DFT results

Tl₂PbGeCl₆ (space group C2/m, No. 12); r²SCAN+rVV10; conventional cell volume (20 atoms) 594.0 Å³